Computed values

| Compound | Space group | Functional | Result |
|---|---|---|---|
| Ba2GaSn3 | Cm | r2SCAN | N(EF) 0.43 per eV per atom |
| HgBeTe₂ | No. 122 | r²SCAN+rVV10 and r²SCAN | frequency of the strongest IR mode 435 1/cm; infrared intensity IIR of the strongest IR-active phonon 565 km/mol; total intensity of the IR-active modes 1088 km/mol; highest longitudinal-optic (LO) polar mode frequency 450 1/cm |
| Al2(CN2)3 | R-3c | r2SCAN | √⟨u²⟩ per Cartesian component for Al at 298 K 0.071 angstrom; √⟨u²⟩ per Cartesian component for C at 298 K 0.076 angstrom; √⟨u²⟩ per Cartesian component for N at 298 K 0.084 angstrom |
| AgAu₅Cd₂ | No. 139 | HSE06 | computed bandgap energy 0.0 eV |